SrRhCuAs2 in I-4m2 by DFT (r2SCAN) => free-carrier plasma energy without interband screening 4.10 eV, lowest bare plasma energy over all polarisations 3.18 eV, lowest plasmon frequency 15.10 eV, localized surface plasmon resonance quality factor −ε1/ε2 at 633 nm 0.57, solar energy absorption of an opaque layer 45 %, light transmittance τv of a 10 nm layer 51 %
YNi4As2 (yttrium nickel arsenide) in #136 by DFT (r2SCAN) => free-carrier plasma energy without interband screening 2.92 eV, lowest bare plasma energy over all polarisations 2.55 eV, lowest plasmon frequency 18.66 eV, localized surface plasmon resonance quality factor −ε1/ε2 at 633 nm 0.16, solar energy absorption of an opaque layer 44 %, light transmittance τv of a 10 nm layer 34 %
CaMg2Ga4 intermetallic in #15 by DFT (r2SCAN) => free-carrier plasma energy without interband screening 4.01 eV, lowest bare plasma energy over all polarisations 3.28 eV, lowest plasmon frequency 12.96 eV, localized surface plasmon resonance quality factor −ε1/ε2 at 633 nm 0.09, solar energy absorption of an opaque layer 38 %, light transmittance τv of a 10 nm layer 20 %
LaPd4CuGa2 intermetallic in #166 by DFT (r2SCAN) => free-carrier plasma energy without interband screening 4.82 eV, lowest bare plasma energy over all polarisations 3.84 eV, lowest plasmon frequency 12.08 eV, localized surface plasmon resonance quality factor −ε1/ε2 at 633 nm 0.74, solar energy absorption of an opaque layer 33 %, light transmittance τv of a 10 nm layer 36 %
Nb2Pd9Zn in P4/mmm by DFT (r2SCAN) => free-carrier plasma energy without interband screening 2.19 eV, lowest bare plasma energy over all polarisations 1.80 eV, lowest plasmon frequency 9.07 eV, solar energy absorption of an opaque layer 38 %, light transmittance τv of a 10 nm layer 11 %, hyperbolic bandwidth 0.00 eV
MgCuZn in Imma by DFT (r2SCAN) => free-carrier plasma energy without interband screening 6.55 eV, lowest bare plasma energy over all polarisations 6.28 eV, lowest plasmon frequency 12.24 eV, localized surface plasmon resonance quality factor −ε1/ε2 at 633 nm 0.99, solar energy absorption of an opaque layer 26 %, light transmittance τv of a 10 nm layer 24 %
DyFe2Si2 (dysprosium iron silicide) in #139 by DFT (r2SCAN) => free-carrier plasma energy without interband screening 3.98 eV, lowest bare plasma energy over all polarisations 3.51 eV, lowest plasmon frequency 17.03 eV, solar energy absorption of an opaque layer 47 %, light transmittance τv of a 10 nm layer 32 %, hyperbolic bandwidth 0.00 eV
MgAu4Zn2Ga intermetallic in #166 by DFT (r2SCAN) => free-carrier plasma energy without interband screening 8.16 eV, lowest bare plasma energy over all polarisations 7.98 eV, lowest plasmon frequency 11.30 eV, localized surface plasmon resonance quality factor −ε1/ε2 at 633 nm 0.92, solar energy absorption of an opaque layer 20 %, light transmittance τv of a 10 nm layer 17 %
CaSc4Al5 intermetallic in #123 by DFT (r2SCAN) => free-carrier plasma energy without interband screening 3.28 eV, lowest bare plasma energy over all polarisations 2.00 eV, lowest plasmon frequency 13.99 eV, localized surface plasmon resonance quality factor −ε1/ε2 at 633 nm 0.06, solar energy absorption of an opaque layer 43 %, light transmittance τv of a 10 nm layer 19 %
Sc6Ru5Zn intermetallic in #71 by DFT (r2SCAN) => free-carrier plasma energy without interband screening 4.81 eV, lowest bare plasma energy over all polarisations 4.72 eV, lowest plasmon frequency 11.55 eV, solar energy absorption of an opaque layer 42 %, light transmittance τv of a 10 nm layer 33 %, hyperbolic bandwidth 0.00 eV
Hg2GeSe in #31 by r²SCAN+rVV10 => free-carrier plasma energy without interband screening 3.98 eV, lowest bare plasma energy over all polarisations 3.05 eV, lowest plasmon frequency 13.14 eV, solar energy absorption of an opaque layer 46 %, light transmittance τv of a 10 nm layer 21 %, hyperbolic bandwidth 0.00 eV
Th2Hg in I4/mcm by DFT (r2SCAN) => free-carrier plasma energy without interband screening 4.06 eV, lowest bare plasma energy over all polarisations 3.72 eV, localized surface plasmon resonance quality factor −ε1/ε2 at 633 nm 0.78, solar energy absorption of an opaque layer 27 %, light transmittance τv of a 10 nm layer 18 %, mean interband ε″ (800–2500 nm) 66
ScCo4Zn in F-43m by DFT (r2SCAN) => free-carrier plasma energy without interband screening 4.47 eV, lowest plasmon frequency 14.03 eV, localized surface plasmon resonance quality factor −ε1/ε2 at 633 nm 0.59, solar energy absorption of an opaque layer 35 %, light transmittance τv of a 10 nm layer 26 %, mean interband ε″ (800–2500 nm) 53
La2Ni4InAs3 in P-4m2 by DFT (r2SCAN) => free-carrier plasma energy without interband screening 3.75 eV, lowest bare plasma energy over all polarisations 3.09 eV, lowest plasmon frequency 14.82 eV, solar energy absorption of an opaque layer 49 %, light transmittance τv of a 10 nm layer 32 %, hyperbolic bandwidth 0.00 eV
TiCuAuGa in F-43m by DFT (r2SCAN) => free-carrier plasma energy without interband screening 4.26 eV, lowest plasmon frequency 13.73 eV, solar energy absorption of an opaque layer 48 %, light transmittance τv of a 10 nm layer 33 %, mean interband ε″ (800–2500 nm) 27
CaRhIn6 in P4/mmm by DFT (r2SCAN) => free-carrier plasma energy without interband screening 5.19 eV, lowest bare plasma energy over all polarisations 5.04 eV, lowest plasmon frequency 11.86 eV, localized surface plasmon resonance quality factor −ε1/ε2 at 633 nm 0.01, solar energy absorption of an opaque layer 36 %, light transmittance τv of a 10 nm layer 17 %
La2Ni6AlSi in C2/m by DFT (r2SCAN) => free-carrier plasma energy without interband screening 2.65 eV, lowest bare plasma energy over all polarisations 2.44 eV, lowest plasmon frequency 12.91 eV, localized surface plasmon resonance quality factor −ε1/ε2 at 633 nm 0.45, solar energy absorption of an opaque layer 39 %, light transmittance τv of a 10 nm layer 26 %
Sr5Ag4In in P4/mmm by DFT (r2SCAN) => free-carrier plasma energy without interband screening 4.54 eV, lowest bare plasma energy over all polarisations 3.60 eV, lowest plasmon frequency 7.10 eV, localized surface plasmon resonance quality factor −ε1/ε2 at 633 nm 0.15, solar energy absorption of an opaque layer 37 %, light transmittance τv of a 10 nm layer 43 %
Y2AuAl2 intermetallic in #127 by DFT (r2SCAN) => free-carrier plasma energy without interband screening 2.91 eV, lowest bare plasma energy over all polarisations 2.83 eV, lowest plasmon frequency 13.41 eV, solar energy absorption of an opaque layer 48 %, light transmittance τv of a 10 nm layer 26 %, hyperbolic bandwidth 0.00 eV